Within r²SCAN+U, La₂MnO₆Zn (#12) is found to have a 5d orbital population per La atom (occupied states) of 1.1, an occupied La 5d band centre relative to the VBM of -2.68 eV, a 4f orbital population per La atom (occupied states) of 0.2, an occupied La 4f band centre relative to the VBM of -1.78 eV, a 3d orbital population per Zn atom (occupied states) of 9.9 and an occupied Zn 3d band centre relative to the VBM of -4.49 eV.

Within r²SCAN+rVV10, F₂H₅InN₂ (#14) is found to have an energy above the convex hull of 0.0 meV atom⁻¹, a cohesive energy of 3.68 eV per atom and a volumetric mass density of 3.52 g/cm3.

LiMgNaSiTe₄ (#82) was studied in HSE06, where its formation enthalpy equals -0.7 eV per atom.

Within r2SCAN, BeMn₄ (#221) is found to have a shear modulus of elasticity of 42 GPa and a Young's modulus of 91 GPa.